SrCaTi$_{2}$O$_{6}$ (space group P4/mmm, no. 123) | PBE | conventional cell volume: 119.5 Å³ | number of formula units Z: 1 | volume per atom: 11.95 Å³
Ca4YAg5 (space group P4/mmm) | r²SCAN | cell volume (Z = 1): 248.0 Å³
Mg3Y3Pt2Al (space group P-62m) | r²SCAN+SOC | unit cell volume: 197.3 Å³ | number of formula units Z: 1
InGaAsP (space group Cc, no. 9) | r²SCAN | volume of the conventional unit cell: 385.5 Å³ | number of atoms in the cell: 16
S (space group P3$_{2}$21, no. 154) | PBE (remark: doubtful) | volume of the conventional unit cell: 96.95 Å³ | number of atoms in the cell: 3
SrMn2NAs (space group Cmcm) | PBEsol | unit-cell volume: 298.6 Å³ | number of atoms in the cell: 20
Ge3SiO8 (space group Cmmm) | MACE-MPA-0 (machine-learned potential) | unit cell volume (24 atoms): 222.6 Å³
SrCuF4 (space group I4/mcm) | r²SCAN | conventional cell volume (Z = 4): 339.4 Å³ | volume per atom: 14.14 Å³
C$_{7}$H$_{8}$O (space group P2$_{1}$, no. 4) | MACE-MPA-0+D3(BJ) (machine-learned potential) | unit cell volume: 303.9 Å³ | number of atoms in the cell: 32
Co$_{4}$Hf$_{4}$Ge$_{7}$ (space group I4/mmm, no. 139) | PBE | volume of the unit cell: 907.8 Å³ | number of formula units Z: 4
PbZn2SnSe4 (space group Pmmm) | PET-OMat-S (machine-learned potential) | volume of the conventional unit cell (Z = 1): 196.0 Å³
OsPS (space group P21/c) | r²SCAN | volume of the unit cell (12 atoms): 184.7 Å³
Al$_{2}$TeSe (space group R3m, no. 160) | LDA | unit cell volume (hexagonal axes): 324.0 Å³ | number of formula units Z: 3
ScIrSn (space group F$\bar{4}$3m, no. 216) | r²SCAN | unit cell volume: 254.6 Å³ | number of atoms in the cell: 12
SBr2 (space group I-42d) | r²SCAN+D4 | volume of the unit cell (24 atoms): 746.2 Å³
CdI2-type MgI$_{2}$ | r²SCAN+rVV10 | volume of the unit cell: 102.8 Å³ | number of atoms in the cell: 3